Computed values

According to r2SCAN meta-GGA, Hg3Rb (R-3m, rhombohedral) has a magnetic moment of 0.00 μB/formula unit.

According to r2SCAN meta-GGA, Sr4Fe6WO16 (Fmm2) has a magnetic moment of 0.00 μB/formula unit.

At the r2SCAN meta-GGA level, B4CrY (Cmmm, orthorhombic) shows a magnetic moment of 0.00 μB/formula unit.

According to r2SCAN+rVV10, Cs2LiCuTeSe (P4/nmm) has a magnetic moment of 0.00 μB/formula unit.

According to PBEsol+SOC, Fe2O7P2 (C2/m, monoclinic) (remark: other calculations of this phase find no net moment) has a magnetic moment of 8.00 μB/formula unit.

At the r2SCAN+rVV10 level, Be6H12Hg (R-3, rhombohedral) shows a magnetic moment of 0.00 μB/formula unit.

At the r2SCAN meta-GGA level, YBiV2O8 (I-4m2) shows a magnetic moment of 0.00 μB/formula unit.

At the r2SCAN+rVV10 level, BaInBi (Pnma) shows a magnetic moment of 0.00 μB/formula unit.

At the r2SCAN+rVV10 level, BaC2N2O2 (R-3c, rhombohedral) shows a magnetic moment of 0.00 μB/formula unit.

At the DD-r2SCANH level, Br6Cs2KMo (Fm-3m, cubic) (remark: other calculations of this phase find no net moment) shows a magnetic moment of 3.0 μB/formula unit.

According to r2SCAN meta-GGA, Si2As2O7 (C2) has a magnetic moment of 0.00 μB/formula unit.

At the r2SCAN meta-GGA level, AgAsP2S6 (P2_1, monoclinic) shows a magnetic moment of 0.00 μB/formula unit.

At the r2SCAN meta-GGA level, BIrTh (P2_12_12_1, orthorhombic) shows a magnetic moment of 0.00 μB/formula unit.

At the r2SCAN+rVV10 level, CeLa3Se8Tl4 (R-3m, rhombohedral) shows a magnetic moment of 1.00 μB/formula unit.

At the HSE06+D3 level, TaOF2 (C2/m) shows a magnetic moment of 0.00 μB/formula unit.

According to r2SCAN+rVV10, HgTe5Th6 (P4/mmm, tetragonal) has a magnetic moment of 0.00 μB/formula unit.